DFT results

Calculations on Nb2S9 (space group P-1) with r2SCAN+rVV10 yield a volume of the conventional unit cell of 493.0 Å³ and a number of formula units Z of 2.
Calculations on Ru4Pt3 (space group Imm2) with PET-OMat-S (machine-learned potential) yield a volume of the conventional unit cell of 203.5 Å³ and a number of atoms in the cell of 14.
With PBEsol, we obtain for KAlC2O6 (space group R-3) a volume of the conventional unit cell (hexagonal axes) of 342.3 Å³ and a number of formula units Z of 3.
With LDA, we obtain for K2NiF4-type Rb2MgF4 a volume of the conventional unit cell of 212.2 Å³ and a number of formula units Z of 2.